Computed values

| Crystal | Space group | Functional | Result |
|---|---|---|---|
| Tl4Ni7(PO4)6 | Cm | r²SCAN+U | spacing between the uppermost valence band and the next one of like spin 0.01 eV |
| RaMn2P2 | I4/mmm | DFT-r2SCAN | spacing between the uppermost valence band and the next one of like spin 0.00 eV |
| orthorhombic Ba4ZnIr2O10 | Cmc21 | DFT-r2SCAN | spacing between the uppermost valence band and the next one of like spin 0.00 eV |
| Ac2TiVO6 | P21/c | r²SCAN+U | spacing between the uppermost valence band and the next one of like spin 0.10 eV |
| CoGa2O4 | P4122 | r²SCAN+U | spacing between the uppermost valence band and the next one of like spin 0.00 eV |
| La4FeO8 | Cmmm | r²SCAN+U | spacing between the uppermost valence band and the next one of like spin 0.01 eV |
| orthorhombic MnCr2TeO8 | Cmmm | r²SCAN+U | spacing between the uppermost valence band and the next one of like spin 0.03 eV |
| Tl2Zn3RuF12 | R-3m | DFT-r2SCAN | spacing between the uppermost valence band and the next one of like spin 0.68 eV; E_VBM − E_VBM(opposite spin) 0.71 eV |